Simulation summary

Crystal  Symmetry  Theory  Unit cell volume [Å³]  Number of atoms in the cell
Co3Nb2Si  #194  PBE  154.7  12